Simulation summary

formula, symmetry, system, method, γ (relative to bulk and molecular H2) [J/m²]
SiSn(001) surface, I2_13, 10.7 Å film with H-terminated surfaces, PET-OMat-S (machine-learned potential), 0.036